Calculated properties

At the r2SCAN with HSE06 band edges level, an oxygen vacancy in Pr5Si2O8(SeO3)3F (P-1) (2i site at (0.35, 0.69, 0.32), under the growth conditions most favorable for the defect) (remark: further charges may be stable) shows a formation energy E_f of the defect with charge +2 for a Fermi level at the top of the valence band of -2.80 eV, a formation energy E_f of the defect with charge +1 for a Fermi level at the top of the valence band of 1.09 eV and a formation energy E_f of the defect with charge 0 for a Fermi level at the top of the valence band of 4.29 eV. According to r2SCAN with HSE06 band edges, an oxygen vacancy in Ba2Sn3O8 (C2/m) (lattice site 8j, frac. coords. 0.09 0.22 0.89, grown under conditions where the defect forms most readily) (remark: further charges may be stable) has a formation energy E_f of the defect with charge +2 for a Fermi level at the top of the valence band of -3.37 eV, a formation energy E_f of the defect with charge +1 for a Fermi level at the top of the valence band of -1.00 eV and a formation energy E_f of the defect with charge 0 for a Fermi level at the top of the valence band of 1.32 eV. At the r2SCAN with HSE06 band edges level, an interstitial hydrogen atom in CaAg2O4 (I4_1/a) (host decomposition products as atomic reservoirs) (remark: further charges may be stable) shows a formation energy E_f of the defect with charge +1 for a Fermi level at the top of the valence band of -0.78 eV. At the r2SCAN+rVV10 with HSE06 band edges level, an aluminum substitutional on germanium in β-germanium(IV) sulfide (P2_1/c) (Wyckoff 4e, fractional coordinates (0.17, 0.69, 0.78), defect formation energy minimized over allowed chemical potentials) shows a formation energy E_f of the defect with charge +1 for a Fermi level at the top of the valence band of 1.10 eV, a formation energy E_f of the defect with charge 0 for a Fermi level at the top of the valence band of 1.15 eV and a formation energy E_f of the defect with charge -1 for a Fermi level at the top of the valence band of 2.13 eV. According to r2SCAN+rVV10 with HSE06 band edges, a chlorine substitutional on fluorine in C32H22F10N2O6 (P-1) (Wyckoff 2i, x = 0.26, y = 0.74, z = 0.56, at equilibrium with the decomposition phases) has a formation energy E_f of the defect with charge 0 for a Fermi level at the top of the valence band of -0.07 eV. According to r2SCAN with HSE06 band edges, a scandium vacancy in double perovskite Ca2ScSbO6 (in the growth regime where the defect forms most readily) (remark: further charges may be stable) has a formation energy E_f of the defect with charge +1 for a Fermi level at the top of the valence band of 4.25 eV, a formation energy E_f of the defect with charge 0 for a Fermi level at the top of the valence band of 5.83 eV, a formation energy E_f of the defect with charge -1 for a Fermi level at the top of the valence band of 7.79 eV, a formation energy E_f of the defect with charge -2 for a Fermi level at the top of the valence band of 8.54 eV and a formation energy E_f of the defect with charge -3 for a Fermi level at the top of the valence band of 10.48 eV. According to r2SCAN+rVV10 with HSE06 band edges, a native oxygen interstitial in Au2(SeO3)2(SeO4) (Cmc2_1) (host decomposition products as atomic reservoirs) has a formation energy E_f of the defect with charge +1 for a Fermi level at the top of the valence band of -0.17 eV, a formation energy E_f of the defect with charge 0 for a Fermi level at the top of the valence band of 2.16 eV, a formation energy E_f of the defect with charge -1 for a Fermi level at the top of the valence band of 4.88 eV and a formation energy E_f of the defect with charge -2 for a Fermi level at the top of the valence band of 8.16 eV. According to r2SCAN with HSE06 band edges, a native sulfur interstitial in ordered ZnSe0.75S0.25 (R3m) (in the growth regime where the defect forms most readily) has a formation energy E_f of the defect with charge +2 for a Fermi level at the top of the valence band of 2.33 eV, a formation energy E_f of the defect with charge +1 for a Fermi level at the top of the valence band of 1.82 eV, a formation energy E_f of the defect with charge 0 for a Fermi level at the top of the valence band of 2.12 eV, a formation energy E_f of the defect with charge -1 for a Fermi level at the top of the valence band of 5.01 eV and a formation energy E_f of the defect with charge -2 for a Fermi level at the top of the valence band of 6.71 eV.